Calculated properties

compound  space group  case  theory  remark  result  experiment
RbTl2TiBr6  P-1  -  r2SCAN+U+rVV10 shifted to the HSE06 gap  -  long-wavelength limit of the optical refractive index n_∞ 1.95; ε_inf 3.79; 589 nm refractive index 2.02; long-wavelength refractive-index anisotropy 0.024; birefringence value (Δn) at λ = 589 nm 0.033; energy at which direct absorption first reaches 1 per micrometre 3.52 eV  -
monoclinic NbMo4SSe9  #8  atomically thin sheet, 1 layer  rVV10  -  E_f -0.57 eV/atom  -
monoclinic InSnF3  #8  -  r2SCAN+rVV10  -  stiffness coefficient c46 -7.8 GPa  -
monoclinic KLiZrS3  #11  -  r2SCAN meta-GGA  -  m*_DOS (electrons) 2.5 m0; N_c at room temperature 1e+20 cm^-3; ΔE to next CB 0.25 eV; hole effective mass m_p* 1.2 m0; hole density-of-states effective mass 4.2 m0; effective DOS N_v (T = 300 K) 2.2e+20 cm^-3  -
trigonal AcHfIrO6  #149  -  r2SCAN shifted to the HSE06 gap  -  n_⊥c (λ = 589 nm) 1.92; n_c(589 nm) 2.69  -
Na2Al2Si3O10·2H2O  Fdd2  -  r2SCAN meta-GGA  -  root mean square displacement (RMSD) of H along the crystallographic a axis at 298 K 0.201 Å; u_rms(H) along b at 298 K 0.200 Å; r.m.s. amplitude of thermal vibration of H along the c-axis at T = 298 K 0.202 Å; root mean square displacement (RMSD) of Si along the crystallographic a axis at 298 K 0.076 Å; u_rms(Si) along b at 298 K 0.080 Å; r.m.s. amplitude of thermal vibration of Si along the c-axis at T = 298 K 0.076 Å  -
orthorhombic BaCuScTe2Se  #63  point defect La_Ba  DD-RSH-CAM  further charges may be stable  (+/0) charge transition level above the VBM 1.21 eV; (+/0) charge transition level below the CBM 0.02 eV  -
Sr2TeSe  R-3m  -  r2SCAN+rVV10 shifted to the HSE06 gap  -  long-wavelength limit of the optical refractive index n_∞ 2.26; ε_inf 5.12; 589 nm refractive index 2.40; long-wavelength refractive-index anisotropy 0.004; birefringence value (Δn) at λ = 589 nm 0.001; energy at which direct absorption first reaches 1 per micrometre 3.22 eV  -
tetragonal Y2RhPd  #123  -  r2SCAN meta-GGA  -  reflectivity (450 nm) 36 %; reflectivity (550 nm) 47 %; reflectivity (633 nm) 57 %; reflectivity (650 nm) 59 %  -
tetragonal Sr5Co2N4 (1 1 0) surface  #130  outermost layer half a layer of Sr, subsurface CoN2  r2SCAN meta-GGA  -  μ_loc (topmost Co atoms) 2.03 μB  -
Na3Ag3CuCl8  C2/m  -  r2SCAN meta-GGA  -  energy separation to the next valence band of the same spin 0.00 eV  -
orthorhombic CaB2C6  #42  -  r2SCAN meta-GGA  -  modulus of rigidity (G) 88.8 GPa; Young's modulus E 220 GPa; Poisson's ratio 0.24; ρ 2.17 g/cm^3; bulk modulus B 97.2 GPa; elastic anisotropy index Aᵁ 19  -
ScSb(100) on Ti2GaN(10-11)  -  -  r2SCAN+rVV10  -  work of separation W_sep 1.66 J/m2; shortest interatomic distance across the interface 2.62 Å; work function difference (ScSb minus Ti2GaN) 0.33 eV  -
Cs2NaErF6  Fm-3m  -  r2SCAN meta-GGA  -  first moment of the normalized cesium partial phonon density of states 69 1/cm; first moment of the normalized sodium partial phonon density of states 188 1/cm; first moment of the normalized erbium partial phonon density of states 138 1/cm; first moment of the normalized fluorine partial phonon density of states 232 1/cm  -
InZr3N2  P63/mmc  (10-10) surface  r2SCAN meta-GGA  on (10−10), with the saddle 0.07 eV below the gas  kinetic barrier to dissociative adsorption of H2 gas with the r2SCAN meta-GGA 0 eV  -
Sr3Ga2Si4  C2/m  -  r2SCAN meta-GGA  -  resistivity–mean free path product along the worst axis 207 ×10⁻¹⁶ Ω m²  -
rhombohedral Li2SrZn2Ge2  #166  -  r2SCAN meta-GGA  -  ρ 4.62 g/cm^3; E_compound − E_competing phases -15 meV per atom; energy of cohesion 2.74 eV/atom; N(E_F) 0.20 per eV per atom  -
cubic Al32SbN31  #215  -  HSE06 hybrid DFT  -  calculated band gap with SOC 2.09 eV  -
tetragonal Ga2Se3 (gallium(III) selenide)  #109  -  r2SCAN+rVV10  -  B/G ratio 1.64; P-wave velocity V_P 3.40 km/s; shear wave velocity 1.97 km/s; average speed of sound 2.19 km/s; T_D 216 K; κ_L,min 0.45 W/m-K  -
monoclinic K2Ce2TiS6  #12  -  r2SCAN+rVV10  -  NN Ti–S separation 2.48 Å; NN Ce–S separation 2.81 Å; NN K–S separation 3.14 Å  -
Ga2O3  P63/mmc  -  r2SCAN meta-GGA  -  hydrostatic pressure coefficient of the energy gap 43.3 meV/GPa; calculated volumetric deformation potential of the energy gap -9.28 eV; calculated dE_g^dir/d ln V -9.28 eV; bulk modulus B 214 GPa  Ga2O3 (β, C2/m): bulk modulus = 185 GPa (298 K, Voigt average of measured single-crystal stiffnesses)
melt-quenched amorphous Si0.56Mg0.2Y0.16Ti0.08OxNy (N/(N+O) = 0.17)  -  -  r2SCAN meta-GGA  a learned potential made the glass  energy of formation per atom -2.738 eV/atom  -
hexagonal LaTa7O19 (lanthanum heptatantalate)  #188  valence-band holes  r2SCAN + SOC  The holes are so heavy that they may hop rather than move in bands, which the calculation assumes  S at carrier concentration 1e+18 cm⁻³ and T = 300 K 722 μV/K; S at carrier concentration 1e+19 cm⁻³ and T = 300 K 524 μV/K; S at carrier concentration 1e+20 cm⁻³ and T = 300 K 328 μV/K; S at carrier concentration 1e+21 cm⁻³ and T = 300 K 141 μV/K  -
tetragonal TiPtRu2  #123  -  DFT (PBEsol)  -  lowest zone-center optical phonon frequency (negative if imaginary) 130.7 1/cm; phonon resistivity ρ_ph perpendicular to c at room temperature 17.47 μΩ cm; ρ_c (phonon-limited, 300 K) 19.31 μΩ cm; electron-phonon coupling strength λ 0.699; 300 K electron mean free path 4.101 nm  -